Calculated properties

crystal, space group, system, theory, remark, result
amorphous Sr60Si35Al5 oxynitride with 16% N, -, -, a learned potential, -, mass density (ρ) 3.895 g cm⁻³; atomic density (N) 63.700 atoms/nm³; coordination number averaged over all cations 5.599
amorphous Sb19Ge12Te38Se31, -, -, r2SCAN+rVV10, a learned potential made the glass, mass density (ρ) 5.23 g cm⁻³
orthorhombic Se5 V1, "Cmcm, #63", -, r2SCAN+rVV10, -, calculated density 5.17 g cm⁻³; energy relative to the most stable decomposition products 15 meV per atom; cohesive energy per atom 3.49 eV atom⁻¹; D(EF) 0.02 per eV per atom
tetragonal Cu2 Fe1 O4, "I4_1/amd, #141", -, r2SCAN+U, -, calculated density 5.32 g cm⁻³
double perovskite Y2NiRuO6, -, -, r2SCAN+U, -, calculated density 6.37 g cm⁻³
amorphous Ge25Ag20Sb5Te50, -, -, r2SCAN+rVV10, a learned potential made the glass, mass density (ρ) 6.265 g cm⁻³; Young's modulus E 31.436 GPa; mean number of nearest neighbours 3.840; average bond distance 2.796 Å; formation energy per atom (E_form) 0.024 eV atom⁻¹
tetragonal O6 Ru2 W1, "P-42_1m, #113", -, DFT-r2SCAN, -, calculated density 8.26 g cm⁻³; energy relative to the most stable decomposition products 44 meV per atom; cohesive energy per atom 5.76 eV atom⁻¹; D(EF) 0.24 per eV per atom
Pd2C, P-31m, -, DFT-r2SCAN, -, calculated density 9.35 g cm⁻³; energy relative to the most stable decomposition products 83 meV per atom; cohesive energy per atom 5.19 eV atom⁻¹; D(EF) 0.62 per eV per atom
La0.43Al0.22Hf0.18Zr0.17O0.74N0.63 glass, -, -, r2SCAN+rVV10, a learned potential made the glass, mass density (ρ) 6.188 g cm⁻³; Young's modulus E 105.744 GPa; average number of nearest neighbors per cation 5.524; average bond distance 2.277 Å; formation energy per atom (E_form) -2.621 eV atom⁻¹
tetragonal As2 Ca4 Te1, "I-42d, #122", -, DFT-r2SCAN, -, calculated density 3.85 g cm⁻³; energy relative to the most stable decomposition products -5 meV per atom; cohesive energy per atom 3.87 eV atom⁻¹
AlTiSe3, P21/m, -, r2SCAN+rVV10, -, calculated density 4.52 g cm⁻³
Ta2WZn2, I4/mmm, -, DFT-r2SCAN, -, calculated density 13.85 g cm⁻³; energy relative to the most stable decomposition products 252 meV per atom; cohesive energy per atom 5.26 eV atom⁻¹; D(EF) 0.58 per eV per atom
Li3Al4O7(OH), P1, no spin, DFT-r2SCAN, -, calculated density 2.55 g cm⁻³; cohesive energy per atom 5.55 eV atom⁻¹
cubic Au1 Cr4 S8, "F-43m, #216", -, DFT-r2SCAN, -, calculated density 4.53 g cm⁻³
amorphous Ta53La21Si18Ti8 oxide, -, -, r2SCAN+rVV10, a learned potential made the glass, mass density (ρ) 6.29 g cm⁻³
orthorhombic B1 Mo4, "Pmmn, #59", -, DFT-r2SCAN, -, calculated density 9.70 g cm⁻³; energy relative to the most stable decomposition products 7 meV per atom; cohesive energy per atom 5.95 eV atom⁻¹; D(EF) 0.48 per eV per atom